Crystal & Symmetry & Functional & Result \\
\hline
MgCdSi2As4 & I-4 & hybrid DFT (HSE06) & unit-cell volume 379.0 Å³; number of formula units Z 2 \\
Cu$_{2}$ScLuO$_{4}$ & No. 164 & DFT-PBEsol & unit cell volume 107.4 Å³; number of formula units Z 1 \\
CN$_{2}$S$_{2}$Cl$_{2}$ & No. 11 & r²SCAN+D4 & unit cell volume (Z = 2) 274.3 Å³ \\
γ-CuI & - & BLYP & unit cell volume (Z = 4) 250.7 Å³; volume per atom 31.33 Å³ \\
Pb7SnTe8 & Fm-3m & BEEF-vdW & cell volume (64 atoms) 2321 Å³ \\
Sn2S3Se & P3m1 & PBEsol+D3(BJ) & unit cell volume (6 atoms) 130.9 Å³; volume per atom 21.82 Å³ \\
NbTaCN & No. 186 & r²SCAN+SOC & cell volume V (Z = 2) 89.22 Å³ \\
SiSeS & P2/m & DFT (r2SCAN) & unit-cell volume 115.0 Å³; number of formula units Z 2 \\